First-principles data

| formula | symmetry | functional | result |
|---|---|---|---|
| rhombohedral La2(CN2)3 | R-3c, no. 167 | r2SCAN | EFG Vzz (N) 1.22 ×10²¹ V/m²; asymmetry parameter of the electric field gradient at N 0.37; absolute value of the nuclear quadrupole coupling constant of nitrogen 0.605 MHz; frequency of the uppermost N NQR line 0.510 MHz |
| orthorhombic Ba3Pd2Ag3 | Cmcm, no. 63 | r2SCAN | EFG Vzz (Pd) 7.91 ×10²¹ V/m²; asymmetry parameter of the electric field gradient at Pd 0.46; absolute value of the nuclear quadrupole coupling constant of palladium 126 MHz; frequency of the uppermost Pd NQR line 36.4 MHz |
| Ra2EuSbO6 | Fm-3m | r2SCAN | EFG Vzz (Ra) -0.32 ×10²¹ V/m²; asymmetry parameter of the electric field gradient at Ra 0.00; EFG Vzz (Sb) -0.051 ×10²¹ V/m²; asymmetry parameter of the electric field gradient at Sb 0.00; absolute value of the nuclear quadrupole coupling constant of antimony 0.665 MHz; frequency of the uppermost Sb NQR line 0.200 MHz |
| orthorhombic Rb2ZrS4 | Pbca, no. 61 | r2SCAN+rVV10 | EFG Vzz (Zr) 6.37 ×10²¹ V/m²; asymmetry parameter of the electric field gradient at Zr 0.70; absolute value of the nuclear quadrupole coupling constant of zirconium 27.1 MHz; frequency of the uppermost Zr NQR line 7.54 MHz |
| BaCu4TiO(PO4)4 | P4212 | r2SCAN+U | EFG Vzz (P) 1.92 ×10²¹ V/m²; asymmetry parameter of the electric field gradient at P 0.38 |
| monoclinic LiTl2YBr6 | P2_1/c, no. 14 | r2SCAN+rVV10 | EFG Vzz (Li) -0.01 ×10²¹ V/m²; asymmetry parameter of the electric field gradient at Li 0.66; absolute value of the nuclear quadrupole coupling constant of lithium 0.0097 MHz; frequency of the uppermost Li NQR line 0.0052 MHz; EFG Vzz (Tl) -3.79 ×10²¹ V/m²; asymmetry parameter of the electric field gradient at Tl 0.42 |
| monoclinic Ca8Ir2Ag | Cm, no. 8 | r2SCAN | EFG Vzz (Ag) -6.28 ×10²¹ V/m²; asymmetry parameter of the electric field gradient at Ag 0.60 |
| orthorhombic Tl2SbF5 | Cmcm, no. 63 | r2SCAN+rVV10 | EFG Vzz (Sb) -29.5 ×10²¹ V/m²; asymmetry parameter of the electric field gradient at Sb 0.05; absolute value of the nuclear quadrupole coupling constant of antimony 388 MHz; frequency of the uppermost Sb NQR line 116 MHz |